First-principles data

EuCoRuSi$_{2}$ (No. 119) by r2SCAN => B$_{0}$ 113 GPa